Computed values

According to HSE06, Co on the Mg site (6-fold site) in Mg2SiO4 (dimagnesium silicate) (space group Cmc2_1, orthorhombic) (5% Co doping) has a cell parameter a of 2.759 Å, a b-axis length of 9.388 Å, a cell length c of 9.358 Å, an avg. dopant–NN distance (6 neighbors) of 2.080 Å and an atomic volume change ΔΩ/Ω_0 of 0.150 %.
At the r²SCAN level, AgV2O6 (space group C2/c) shows an energy above the hull (EAH) of 59 meV per atom, an E_coh per atom of 5.19 eV per atom and a volumetric mass density of 3.79 g/cm3.